[r²SCAN+rVV10] ZrTi2Se6 in C2/m: exfoliation energy = 18.0 meV/Å², exfoliation energy = 69 meV/atom, exfoliation energy from a better stacking = 20.8 meV/Å², layer ionisation energy = 5.51 eV
[r²SCAN+U+rVV10] V3OI7 in P3m1: exfoliation energy = 14.0 meV/Å², exfoliation energy = 64 meV/atom, layer step in vacuum level = 0.18 eV
[r²SCAN+rVV10] InGeSe in R3̄m, no. 166: exfoliation energy = 16.0 meV/Å², exfoliation energy without the dispersion term = 3.21 meV/Å²
[r²SCAN+rVV10] Sr₂CoIrSi₂ in P4̄m2, no. 115: exfoliation energy = 54.7 meV/Å², exfoliation energy = 145 meV/atom, layer states at Fermi level = 0.86 per eV per atom, layer work function = 2.77 eV, layer thickness between outermost nuclei = 5.29 Å
[r²SCAN+rVV10] InSbSe in P2₁/m, no. 11: exfoliation energy = 23.2 meV/Å²
[r²SCAN+rVV10] Bi₂InSe₄ in R3̄m, no. 166: exfoliation energy = 20.2 meV/Å², exfoliation energy = 43 meV/atom, layer states at Fermi level = 0.99 per eV per atom, layer work function = 4.91 eV, layer thickness between outermost nuclei = 10.36 Å
[r²SCAN+rVV10] CaBi₂O₄ in I4/mmm, no. 139: exfoliation energy = 25.8 meV/Å²
[r²SCAN+rVV10] C₂H₅ClN₆PbS in P2₁/c, no. 14: exfoliation energy = 31.5 meV/Å², exfoliation energy = 42 meV/atom, layer ionisation energy = 4.89 eV, layer electron affinity = 1.40 eV
[r²SCAN+rVV10] CuC6O4N8H4 in P-1: exfoliation energy = 29.9 meV/Å², exfoliation energy = 54 meV/atom, layer ionisation energy = 7.47 eV, layer electron affinity = 5.92 eV, layer thickness between outermost nuclei = 5.94 Å